Computed values

BaW$_6$Br$_3$Cl$_{11}$ (No. 1) / HSE06 hybrid DFT / lattice thermal conductivity along a at 300 K by the Boltzmann equation in HSE06: 0.27 W/(m K) / lattice thermal conductivity along b at 300 K by the Boltzmann equation in HSE06: 0.29 W/(m K) / lattice thermal conductivity along c at 300 K by the Boltzmann equation in HSE06: 0.29 W/(m K) / free path beyond which half of the heat is carried at 300 K by the Boltzmann equation in HSE06: 9.8 nm / mean lattice thermal conductivity with one isotope of each element at 300 K by the Boltzmann equation in HSE06: 0.29 W/(m K) / share of the heat-carrying phonons' scattering that is by four-phonon collisions at 300 K by the Boltzmann equation in HSE06: 27.5 %
InAsSe (No. 62) / r2SCAN and r2SCAN+rVV10 / highest polar longitudinal frequency: 245 cm-1
K$_2$Pt (No. 225), holes / HSE06 + spin-orbit coupling (remark: The holes are so heavy that they may hop rather than move in bands, which the calculation assumes) / Seebeck coefficient at 900 K (doping 1e+19 per cm³): 738 μV/K / Seebeck coefficient at 900 K (doping 1e+20 per cm³): 540 μV/K / Seebeck coefficient at 900 K (doping 1e+21 per cm³): 342 μV/K
Mg$_5$Pd$_4$Al$_4$ (No. 87) / r2SCAN meta-GGA (remark: metallic, and in good metals electrons carry most of the heat) / bulk over shear modulus: 3.04 / longitudinal sound speed: 5.06 km/s / transverse sound speed: 2.42 km/s / mean sound speed: 2.72 km/s / Debye temperature: 314 K / minimum lattice thermal conductivity: 0.83 W/(m K)
Cs2Hg3S4 (Ibam) / rVV10 / formation energy: -0.63 eV per atom
Zr$_2$Ti$_4$C$_3$As$_3$ (No. 15) / r2SCAN meta-GGA / volume: 14.3 Å³ per atom
CrO(PO$_4$) (No. 9) / r2SCAN+U / elastic constant (C44): 20.4 GPa / elastic constant (C55): 62.9 GPa / elastic constant (C66): 67.0 GPa / elastic constant (C15): -61.6 GPa / elastic constant (C25): -11.5 GPa / elastic constant (C35): -40.5 GPa
Ga$_2$Al$_2$GeO$_8$ (No. 12), evaluated at temperature T = 300 K / r2SCAN meta-GGA / lattice thermal conductivity: 22 W/(m K) / isotopically pure lattice thermal conductivity: 23 W/(m K) / lattice thermal conductivity in 100 nm grains: 12 W/(m K) / lattice thermal diffusivity: 8.1 mm²/s / isochoric heat capacity: 2.76 MJ/(m³ K) / heat capacity weighted anharmonic linewidth percent of frequency: 0.96